First-principles data

Within r2SCAN+rVV10, Te₂I₂Br₂ (space group P1) is found to have a mean atomic volume of 37.1 A^3/atom.

Ba₂Zn₂Ga₂Cr₇Sn₂O₂₂ (space group P3̄m1) (at T = 300 K) was studied in r2SCAN+U, where its median mean free path of heat-carrying phonons equals 49 nm, its median group velocity of heat-carrying phonons equals 3.1 km/s and its median heat-carrier lifetime equals 13 ps.